DFT results

| compound | method | remark | calculated Tauc gap [eV] | refractive index at 633 nm |
|---|---|---|---|---|
| amorphous Al79Si16Ti5 oxide | r2SCAN with HSE06's shift | a learned potential made the glass | 4.255 | 1.693 |